First-principles data

Task: estimate the r²SCAN result for Zr3In7 (space group C2/m).
Answer: color coordinate L* 79, CIELAB a* 0.00, b* coordinate in CIELAB colour space 1 and CIELAB chroma 1

Q: What does r²SCAN give for Nb3Ir2Pt (space group P4/mmm)?
A: The color coordinate L* is 81, the CIELAB a* is -1, the b* coordinate in CIELAB colour space is 0.00 and the CIELAB chroma is 1.

Task: estimate the r²SCAN result for BaAlSn3 (space group Cmcm).
Answer: color coordinate L* 82, CIELAB a* 1, b* coordinate in CIELAB colour space -1 and CIELAB chroma 1

Q: What does r²SCAN give for Hf2NiAu3 (space group P4mm)?
A: The color coordinate L* is 74, the CIELAB a* is -1, the b* coordinate in CIELAB colour space is -4 and the CIELAB chroma is 5.

Task: estimate the r²SCAN result for MnRuPdAl (space group F-43m).
Answer: color coordinate L* 76, CIELAB a* -2, b* coordinate in CIELAB colour space 0.00 and CIELAB chroma 2

Task: estimate the r²SCAN result for ScMgB (space group P-3m1).
Answer: color coordinate L* 88, CIELAB a* -6, b* coordinate in CIELAB colour space 10 and CIELAB chroma 12

Task: estimate the r²SCAN result for Nb3B4 (space group Immm).
Answer: color coordinate L* 76, CIELAB a* -1, b* coordinate in CIELAB colour space 1 and CIELAB chroma 1

Q: What does r²SCAN give for NdCoSi2 (space group Cmcm)?
A: The color coordinate L* is 70, the CIELAB a* is 0.00, the b* coordinate in CIELAB colour space is 1 and the CIELAB chroma is 1.

Q: What does r²SCAN give for Sr4Au3Ge (space group Pmm2)?
A: The color coordinate L* is 70, the CIELAB a* is 6, the b* coordinate in CIELAB colour space is 6 and the CIELAB chroma is 9.

Q: What does r²SCAN+rVV10 give for CaLa4S5 (space group I4/m)?
A: The color coordinate L* is 52, the CIELAB a* is 29, the b* coordinate in CIELAB colour space is 12 and the CIELAB chroma is 31.

Task: estimate the r²SCAN result for Sr2Ni4Sn3Ge (space group P-4m2).
Answer: color coordinate L* 76, CIELAB a* 5, b* coordinate in CIELAB colour space 11 and CIELAB chroma 12

Q: What does r²SCAN+U give for Sr4CuFe3O12 (space group Im-3m)?
A: The color coordinate L* is 54, the CIELAB a* is 3, the b* coordinate in CIELAB colour space is -18 and the CIELAB chroma is 18.